Within r2SCAN+U, CuVO₃ (R3c) is found to have a volume of the unit cell (hexagonal axes, 30 atoms) of 301.2 Å³.
metacinnabar (HgS) was studied in PBE+D3, where its volume of the unit cell (8 atoms) equals 201.8 Å³.
Within r2SCANh, PbY₁₆Zn₇S₃₂ (P4̄3m) is found to have a volume of the unit cell of 1350 Å³ and a number of formula units Z of 1.
Ba₃Be₄Si₄B₄O₂₁ (Pc) was studied in DFT-r2SCAN, where its volume of the unit cell (72 atoms) equals 744.5 Å³ and its volume per atom equals 10.34 Å³.